DFT (r2SCAN) predicts that Mo3AlN5 (space group P4/nmm, tetragonal) has a conventional cell volume of 207.7 Å³ and a number of atoms in the cell of 18.

HSEsol+SOC predicts that PtAgCu (space group P3m1) has a unit cell volume of 43.04 Å³, a number of atoms in the cell of 3 and a volume per atom of 14.35 Å³.

PET-OMat-S (machine-learned potential) predicts that GeMg2Se3 (space group P-3m1) has a unit cell volume of 130.3 Å³ and a number of atoms in the cell of 6.

DFT-PBEsol gives Sr2PtCu (space group R3m) a cell volume (hexagonal axes, Z = 3) of 371.3 Å³ and a volume per atom of 30.94 Å³.